DFT results

Compound & Symmetry & Method & Volume of the unit cell (Z = 2) [Å³] \\
\hline
BeMg2SeTe2 & Imm2 & r²SCAN & 327.6 \\